First-principles data

The carbon–vacancy complex (C_As–V_Ga) in cubic gallium monoarsenide was studied in HSE06 hybrid DFT (remark: C_As–v_Ga(0) can rearrange into a lower defect; the host may rearrange around C_As–v_Ga(0); C_As–v_Ga can rearrange into a lower defect; v_Ga can rearrange into a lower defect), where its pairing energy for (C_As–V_Ga) (q = 0) from C_As (q = -1) + V_Ga (q = 0) + h⁺ (energy released on pairing) equals 0.08 eV.
orthorhombic Hf2RhIr (space group Cmcm) was studied in r2SCAN meta-GGA, where its formation energy from the elements equals -1.03 eV/atom.
Within r2SCAN meta-GGA, tetragonal HfGeTe (space group P4/nmm) is found to have a resistivity ρa at T = 300 K of 11 uOhm cm and a resistivity parallel to c at 300 K of 190 uOhm cm.
rhombohedral PbSn11S24 (space group R-3) was studied in HSE06+D3, where its V/N equals 21.9 Å³/atom.
Within r2SCAN meta-GGA, orthorhombic YPdPt (space group Cmcm) is found to have a spectral width of the indefinite-permittivity range of 0.00 eV and an interband ε2 averaged over 800–2500 nm of 31.
rhombohedral CuScTe2 (space group R3m) was studied in r2SCAN+rVV10 shifted to the HSE06 gap, where its refractive index perpendicular to the c axis at 589 nm equals 4.37 and its real part of the refractive index for E ∥ c at 589 nm equals 3.76.
a-AlSiOx (Al:Si = 75:25) was studied in r2SCAN+rVV10 (remark: a learned potential made the glass; this method failed its lab check; its conductivities tend to be low), where its κAF(100 K) equals 0.521 W m⁻¹ K⁻¹, its κAF(150 K) equals 0.816 W m⁻¹ K⁻¹, its κAF(200 K) equals 1.04 W m⁻¹ K⁻¹, its κAF(250 K) equals 1.21 W m⁻¹ K⁻¹, its κAF(400 K) equals 1.49 W m⁻¹ K⁻¹ and its κAF(500 K) equals 1.58 W m⁻¹ K⁻¹.
Within r2SCAN meta-GGA, K2NiF4-type Sr2ZrO4 is found to have an elastic modulus c11 of 262 GPa, an elastic modulus c12 of 48.7 GPa, an elastic modulus c13 of 74.5 GPa, an elastic modulus c33 of 240 GPa, an elastic modulus c44 of 63.4 GPa and an elastic modulus c66 of 57.1 GPa.
Within r2SCAN meta-GGA, triclinic AlHfBO5 (space group P-1) is found to have a calculated bandgap of 4.62 eV.
Mg2Pd4Ga3 (space group C2/m) was studied in r2SCAN meta-GGA, where its Re(ε) at 633 nm equals -10 and its imaginary part of the dielectric constant at a wavelength of 633 nm equals 10.
rhombohedral CaSb2Te4 (space group R-3m) was studied in HSE06+SOC, where its thermopower S (undoped, T = 300 K) equals -293 μV/K, its thermopower S (undoped, T = 600 K) equals -166 μV/K and its thermopower S (undoped, T = 900 K) equals -116 μV/K.
Within an optimally tuned hybrid (PBE-based), TiSnO4 (space group Cmm2) is found to have an optimally tuned αSR of 24.0 % and a spread of the Wannier function used for tuning of 0.95 Å².